Simulation summary

- rhombohedral LaPd2Ga (R-3m): r2SCAN cell volume V (hexagonal axes) 248.7 Å³, number of formula units Z 3, volume per atom 20.72 Å³
- TlNbO4 (P2/c): r2SCAN unit cell volume (Z = 2) 154.0 Å³
- cubic ZrO2 (Fm-3m): rigid-ion Morse (force field) cell volume V (12 atoms) 132.1 Å³
- hexagonal PtPd3 (P-6m2): r2SCAN cell volume V (Z = 1) 60.31 Å³
- rhombohedral TiCrN2 (R-3m): MACE-MPA-0 (machine-learned potential) unit-cell volume (hexagonal axes, Z = 3) 106.8 Å³, volume per atom 8.902 Å³
- rhombohedral Mg3Ga (R-3m): r2SCAN unit-cell volume (hexagonal axes, Z = 12) 961.8 Å³
- Al2NP (Cm): HSE06 unit cell volume (Z = 4) 234.4 Å³
- hexagonal Hf (hafnium metal) (P6_3/mmc): r2SCAN cell volume 90.04 Å³, number of atoms in the cell 4, volume per atom 22.51 Å³
- trigonal AuSnBi (P3m1): PET-OMat-S (machine-learned potential) volume of the unit cell (Z = 1) 82.54 Å³
- monoclinic MnSb2Se5 (P2_1/m): r2SCAN+rVV10 volume of the conventional unit cell (16 atoms) 420.6 Å³
- Hf4ZrS10 (C2/m): PET-OMat-S+D3(BJ) (machine-learned potential) conventional cell volume (30 atoms) 647.0 Å³, volume per atom 21.57 Å³
- trigonal Co5PtAu6O12 (P-31m): r2SCAN+U unit-cell volume 295.9 Å³, number of formula units Z 1
- hexagonal YAl2C2 (P6_3/mmc): r2SCAN cell volume V 128.9 Å³, number of formula units Z 2
- orthorhombic NaNO2 (sodium nitrite) (Imm2): vdW-DF3-opt2 unit cell volume 104.3 Å³, number of formula units Z 2
- RbCrI2F2 (P4/mmm): r2SCAN+rVV10 cell volume V 152.8 Å³, number of atoms in the cell 6, volume per atom 25.47 Å³
- tetragonal CsRbSn2Br6 (P4/mmm): r2SCAN conventional cell volume 792.8 Å³, number of atoms in the cell 20
- CoPt (Pmma): PBEsol unit cell volume (4 atoms) 51.82 Å³
- cubic CdScPdNi (F-43m): LDA unit-cell volume (16 atoms) 243.5 Å³
- trigonal CrCdInF6 (P312): r2SCAN unit cell volume (9 atoms) 154.4 Å³
- Co2IrPt2 (R-3m): r2SCAN unit cell volume (hexagonal axes) 204.0 Å³, number of atoms in the cell 15
- orthorhombic Sc8MnFeCu6 (Fmmm): r2SCAN volume of the unit cell 1103 Å³, number of formula units Z 4, volume per atom 17.24 Å³
- tetragonal Ti4TaC4 (I4/m): OFR2 unit cell volume 204.5 Å³, number of formula units Z 2
- hexagonal YCu2Ga3 (P6/mmm): AM05 unit cell volume (Z = 1) 95.40 Å³, volume per atom 15.90 Å³
- BaSn5 (P6/mmm): r2SCAN+D4 cell volume V (6 atoms) 179.5 Å³, volume per atom 29.92 Å³